Calculated properties

Q: What does PBEsol give for SnGe5 [Cm]?
A: The volume of the conventional unit cell is 593.2 Å³ and the number of formula units Z is 4.